Simulation summary

r2SCAN run on VIr [Cmmm, #65] finished: resistivity times mean free path along worst axis = 22.2 ×10⁻¹⁶ Ω m²
r2SCAN run on Mn5PdPt6 [Immm] finished: resistivity times mean free path along worst axis = 31.8 ×10⁻¹⁶ Ω m²
r2SCAN run on ScMg4Ag5 [P4/mmm] finished: resistivity times mean free path along worst axis = 16.0 ×10⁻¹⁶ Ω m²
r2SCAN run on ordered Ta0.6Nb0.4 [I4/mmm, #139] finished: resistivity times mean free path along worst axis = 5.13 ×10⁻¹⁶ Ω m²
r2SCAN run on ZrAl2B6 [P6/mmm] finished: resistivity times mean free path along worst axis = 20.1 ×10⁻¹⁶ Ω m²
r2SCAN run on MgAuZn2 [Pmmn, #59] finished: resistivity times mean free path along worst axis = 16.0 ×10⁻¹⁶ Ω m²
r2SCAN run on Sc2CuIn3 [Pmm2] finished: resistivity times mean free path along worst axis = 22.3 ×10⁻¹⁶ Ω m², spin polarisation of current = -2 %
r2SCAN run on Ti5Mn4Ir [P4/mmm, #123] finished: resistivity times mean free path along worst axis = 57.8 ×10⁻¹⁶ Ω m²
r2SCAN run on ordered Au3In1.5Al0.5 [P2_1/m, #11] finished: resistivity times mean free path along worst axis = 18.5 ×10⁻¹⁶ Ω m²
r2SCAN run on Ra3Np2N6 [I4/mmm, #139] finished: resistivity times mean free path along worst axis = 449 ×10⁻¹⁶ Ω m²
r2SCAN run on Ca2NiIr3 [R-3m, #166] finished: resistivity times mean free path along worst axis = 26.0 ×10⁻¹⁶ Ω m², spin polarisation of current = 10 %
r2SCAN run on Y4Rh2In5 [P2/m, #10] finished: resistivity times mean free path along worst axis = 26.2 ×10⁻¹⁶ Ω m²
r2SCAN run on ZrRh6Zn5 [Cmmm, #65] finished: resistivity times mean free path along worst axis = 16.8 ×10⁻¹⁶ Ω m²
r2SCAN run on Ti6Bi2N [P-3m1, #164] finished: resistivity times mean free path along worst axis = 22.4 ×10⁻¹⁶ Ω m²
r2SCAN run on CoRh5Ir4 [P4/mmm, #123] finished: resistivity times mean free path along worst axis = 14.4 ×10⁻¹⁶ Ω m²
r²SCAN+rVV10 run on TlPa2Cl8 [P-1, #2] finished: resistivity times mean free path along worst axis = 957 ×10⁻¹⁶ Ω m², spin polarisation of current = 100 %
r2SCAN run on TaVW [Imma, #74] finished: resistivity times mean free path along worst axis = 15.6 ×10⁻¹⁶ Ω m²
r2SCAN run on ScAgIn [P-62m] finished: resistivity times mean free path along worst axis = 71.2 ×10⁻¹⁶ Ω m²
r²SCAN+U+rVV10 run on AgCu2Br6 [C2/c, #15] finished: resistivity times mean free path along worst axis = 160 ×10⁻¹⁶ Ω m², spin polarisation of current = -99 %
r2SCAN run on NiPt2 [P-3m1, #164] finished: resistivity times mean free path along worst axis = 38.3 ×10⁻¹⁶ Ω m²
r2SCAN run on Sc11Ga4Al9 [Cmmm, #65] finished: resistivity times mean free path along worst axis = 88.8 ×10⁻¹⁶ Ω m²
r2SCAN run on SrCu2Ag [R3m, #160] finished: resistivity times mean free path along worst axis = 37.8 ×10⁻¹⁶ Ω m²
r2SCAN run on AgZnSn [I4/mmm, #139] finished: resistivity times mean free path along worst axis = 15.5 ×10⁻¹⁶ Ω m²
r2SCAN run on Ta4W3 [Cm, #8] finished: resistivity times mean free path along worst axis = 12.1 ×10⁻¹⁶ Ω m²
r2SCAN run on ScFePd4Ga2 [P4/mmm] finished: resistivity times mean free path along worst axis = 27.7 ×10⁻¹⁶ Ω m²
r2SCAN run on MnFe2 [Cmcm, #63] finished: resistivity times mean free path along worst axis = 98.6 ×10⁻¹⁶ Ω m²
r2SCAN run on Fe5RuAl6 [P2/m, #10] finished: resistivity times mean free path along worst axis = 30.0 ×10⁻¹⁶ Ω m²
r2SCAN run on Hf2MnGa [P4/mmm, #123] finished: resistivity times mean free path along worst axis = 38.0 ×10⁻¹⁶ Ω m²
r2SCAN run on Y4Ir3Pd [P4/mmm] finished: resistivity times mean free path along worst axis = 17.1 ×10⁻¹⁶ Ω m², spin polarisation of current = 31 %
r2SCAN run on Sc3ZrFe8 [R3m, #160] finished: resistivity times mean free path along worst axis = 25.8 ×10⁻¹⁶ Ω m², spin polarisation of current = 59 %
r2SCAN run on Gd2YMg3AuGa2 [Amm2, #38] finished: resistivity times mean free path along worst axis = 93.7 ×10⁻¹⁶ Ω m²
r2SCAN run on La2MoMnSi2C [Cm, #8] finished: resistivity times mean free path along worst axis = 53.3 ×10⁻¹⁶ Ω m²